Calculated properties

r²SCAN run on InNi₄Y(100) in F4̄3m, top layer 2 Ni, then In finished: work function φ = 4.37 eV
r²SCAN+rVV10 run on Ge₅AsTe₄(103) in I4/mmm, top layer a half-occupied layer of Ge, then Te and Ge finished: work function φ = 4.77 eV
r²SCAN run on Pt₂Rh₂Re(105) in I4/mmm finished: work function φ = 5.32 eV
r²SCAN run on zirconium tin carbide MAX phase(0001), top layer Zr, then C finished: work function φ = 4.48 eV